Simulation summary

With r2SCAN with HSE06 band edges, we obtain for a Sr vacancy in SrSnSi3O9 [P-6c2, no. 188] (remark: further charges may be stable) a luminescence band width at 300 K for capture of an electron by the defect with charge -1 of 0.83 eV.
With r2SCAN with HSE06 band edges, we obtain for N on the O site in M-type LuTaO4 (on the 8f position with (x, y, z) = (0.25, 0.47, 0.22)) a luminescence band width at 300 K for capture of an electron by the defect with charge 0 of 0.68 eV.
Calculations on N on the O site in SnTe3O8 [Ia-3, no. 206] (direct coordinates 0.17 0.17 0.17, Wyckoff symbol 16c) with r2SCAN with HSE06 band edges yield a luminescence band width at 300 K for capture of an electron by the defect with charge 0 of 0.68 eV.
Calculations on F on the S site in olivine-type Ca2SiS4 (on the 8d position, fractional coordinates 0.17, 0.54, 0.27) with r2SCAN with HSE06 band edges yield a luminescence band width at 300 K for capture of a hole by the defect with charge -1 of 0.62 eV.
With r2SCAN with HSE06 band edges, we obtain for interstitial Li in CaSeO4 [I41/a] (remark: further charges may be stable) a luminescence band width at 300 K for capture of a hole by the defect with charge 0 of 0.91 eV.
Calculations on Li on the Al site in Li3AlN2 [Ia-3, no. 206] with r2SCAN with HSE06 band edges yield a luminescence band width at 300 K for capture of an electron by the defect with charge -1 of 0.53 eV.
With r2SCAN with HSE06 band edges, we obtain for Ge on the B site in cristobalite-type BPO4 [I-4, no. 82] (remark: further charges may be stable) a luminescence band width at 300 K for capture of a hole by the defect with charge 0 of 1.00 eV.
Calculations on Co on the Sn site in cassiterite (SnO2) with r2SCAN with HSE06 band edges (remark: further charges may be stable) yield a luminescence band width at 300 K for capture of an electron by the defect with charge +1 of 0.48 eV.
Calculations on a F vacancy in Rb2NaAl6F21 [C2, no. 5] (direct coordinates 0.14 0.72 0.12, Wyckoff symbol 4c) with r2SCAN with HSE06 band edges (remark: By its imaginary polar vibration the perfect crystal would distort at 0 K, and these numbers are for the undistorted form) yield a luminescence band width at 300 K for capture of a hole by the defect with charge 0 of 0.97 eV.
With r2SCAN with HSE06 band edges, we obtain for Fe on Sn's site in In2SnO5 [Cmcm] (remark: further charges may be stable) a luminescence band width at 300 K for capture of an electron by the defect with charge +1 of 0.63 eV.
Calculations on Cr on the Y site in γ-Y2Si2O7 with r2SCAN with HSE06 band edges yield a luminescence band width at 300 K for capture of a hole by the defect with charge -1 of 0.84 eV.
With r2SCAN with HSE06 band edges, we obtain for a Sr vacancy in Ba2SrTeO6 [R-3, no. 148] a luminescence band width at 300 K for capture of an electron by the defect with charge -1 of 0.73 eV.
Calculations on F on the O site in laurionite-type Ba(OH)I with r2SCAN+rVV10 with HSE06 band edges yield a luminescence band width at 300 K for capture of a hole by the defect with charge -1 of 0.57 eV.
With r2SCAN with HSE06 band edges, we obtain for an In vacancy in Li4InAsO6 [C2, no. 5] (remark: further charges may be stable) a luminescence band width at 300 K for capture of an electron by the defect with charge -2 of 0.81 eV.
Calculations on As on the Al site in Ga7AlAs8 [F-43m, no. 216] with r2SCAN with HSE06 band edges (remark: further charges may be stable) yield a luminescence band width at 300 K for capture of a hole by the defect with charge 0 of 0.21 eV.
Calculations on a Cd vacancy in CdZnSe2 [P-4m2, no. 115] with r2SCAN+rVV10 with HSE06 band edges (remark: further charges may be stable) yield a luminescence band width at 300 K for capture of an electron by the defect with charge -1 of 0.36 eV.